Simulation summary

When GdSI in Pmmn (temp. 600 K) is calculated with r2SCAN+rVV10, the frequency below which heat is carried (50%) is 59 cm-1 and the frequency below which heat is carried (90%) is 259 cm-1.

When NbP2Se7 in C2/m is calculated with r2SCAN+rVV10, the formation energy is -0.34 eV/atom.

We ran r2SCAN on a (100)-oriented L12 ScIr3 surface in Pm-3m (terminated by a half-occupied layer of Ir, with ScIr beneath) and found that its outer atoms move out from slab middle (Ir) is -0.26 Å.

We ran r2SCAN on NiPd4Cu5 in P4/mmm and found that its mean interband ε2 from 800 to 2500 nm is 33.